Crystal, Symmetry, Functional, Result
ZnRh₃Ti₄, #123, r²SCAN, field gradient Vzz (Zn) -1.85 ×10²¹ V/m²; field gradient's asymmetry (Zn) 0.00; quadrupole coupling size (Zn) 5.47 MHz; highest NQR line (Zn) 1.64 MHz
TlCeNiSe3, P21/m, r2SCAN+rVV10, field gradient Vzz (Tl) 3.91 ×10²¹ V/m²; field gradient's asymmetry (Tl) 0.59; field gradient Vzz (Ni) 8.64 ×10²¹ V/m²; field gradient's asymmetry (Ni) 0.08; quadrupole coupling size (Ni) 33.9 MHz; highest NQR line (Ni) 16.9 MHz
Sc3Mg3PdGe2, P-62m, r²SCAN, field gradient Vzz (Ge) -2.57 ×10²¹ V/m²; field gradient's asymmetry (Ge) 0.00; quadrupole coupling size (Ge) 12.2 MHz; highest NQR line (Ge) 2.03 MHz
PdRh₂MgSc₄, #166, r²SCAN, field gradient Vzz (Pd) 1.55 ×10²¹ V/m²; field gradient's asymmetry (Pd) 0.00; quadrupole coupling size (Pd) 24.7 MHz; highest NQR line (Pd) 7.42 MHz
Ba2AgZn4Ga3, P-4m2, r²SCAN, field gradient Vzz (Ba) -3.74 ×10²¹ V/m²; field gradient's asymmetry (Ba) 0.13; quadrupole coupling size (Ba) 21.4 MHz; highest NQR line (Ba) 10.7 MHz; field gradient Vzz (Ag) 11.4 ×10²¹ V/m²; field gradient's asymmetry (Ag) 0.00
Cs2GdYTe4, P-3m1, r2SCAN+rVV10, field gradient Vzz (Cs) -10.8 ×10²¹ V/m²; field gradient's asymmetry (Cs) 0.00; quadrupole coupling size (Cs) 0.895 MHz; highest NQR line (Cs) 0.192 MHz; field gradient Vzz (Gd) 0.77 ×10²¹ V/m²; field gradient's asymmetry (Gd) 0.05
AlZn₃La₂, #69, r²SCAN, field gradient Vzz (Al) 1.48 ×10²¹ V/m²; field gradient's asymmetry (Al) 0.27; quadrupole coupling size (Al) 5.25 MHz; highest NQR line (Al) 1.55 MHz
C₈H₁₀Cl₂N₆Zn, #15, r2SCAN+rVV10, field gradient Vzz (Zn) 2.90 ×10²¹ V/m²; field gradient's asymmetry (Zn) 0.55; quadrupole coupling size (Zn) 8.57 MHz; highest NQR line (Zn) 2.44 MHz; field gradient Vzz (Cl) 11.0 ×10²¹ V/m²; field gradient's asymmetry (Cl) 0.12
YPd, Pnma, r²SCAN, field gradient Vzz (Y) 4.58 ×10²¹ V/m²; field gradient's asymmetry (Y) 0.61; field gradient Vzz (Pd) -7.41 ×10²¹ V/m²; field gradient's asymmetry (Pd) 0.30; quadrupole coupling size (Pd) 118 MHz; highest NQR line (Pd) 34.9 MHz
SrLaMnRuO6, Pc, r2SCAN+U, field gradient Vzz (Ru) 1.03 ×10²¹ V/m²; field gradient's asymmetry (Ru) 0.72; quadrupole coupling size (Ru) 11.4 MHz; highest NQR line (Ru) 3.16 MHz
LaSr₂SbO₆, #14, r²SCAN, field gradient Vzz (Sr) -5.29 ×10²¹ V/m²; field gradient's asymmetry (Sr) 0.13; quadrupole coupling size (Sr) 39.0 MHz; highest NQR line (Sr) 6.49 MHz; field gradient Vzz (La) 4.06 ×10²¹ V/m²; field gradient's asymmetry (La) 0.63
LaFe3Al2, P6/mmm, r²SCAN, field gradient Vzz (Al) -3.03 ×10²¹ V/m²; field gradient's asymmetry (Al) 0.00; quadrupole coupling size (Al) 10.7 MHz; highest NQR line (Al) 3.22 MHz
MnNa₆Br₆Cl₂, #225, r2SCAN+U+rVV10, field gradient Vzz (Na) -0.187 ×10²¹ V/m²; field gradient's asymmetry (Na) 0.52; quadrupole coupling size (Na) 0.471 MHz; highest NQR line (Na) 0.246 MHz; field gradient Vzz (Mn) 0.00 ×10²¹ V/m²; field gradient Vzz (Br) 6.96 ×10²¹ V/m²
Nb2RhPt6, C2/m, r²SCAN, field gradient Vzz (Nb) 1.86 ×10²¹ V/m²; field gradient's asymmetry (Nb) 0.88; quadrupole coupling size (Nb) 14.4 MHz; highest NQR line (Nb) 2.24 MHz; field gradient Vzz (Rh) -7.12 ×10²¹ V/m²; field gradient's asymmetry (Rh) 0.24
AgLuS₂, #141, r²SCAN, field gradient Vzz (Ag) 9.69 ×10²¹ V/m²; field gradient's asymmetry (Ag) 0.00; field gradient Vzz (Lu) -7.24 ×10²¹ V/m²; field gradient's asymmetry (Lu) 0.00; quadrupole coupling size (Lu) 611 MHz; highest NQR line (Lu) 131 MHz
LiPb2RhO6, P21/c, r²SCAN, field gradient Vzz (Li) 0.186 ×10²¹ V/m²; field gradient's asymmetry (Li) 0.17; quadrupole coupling size (Li) 0.179 MHz; highest NQR line (Li) 0.090 MHz; field gradient Vzz (Pb) 16.2 ×10²¹ V/m²; field gradient's asymmetry (Pb) 0.89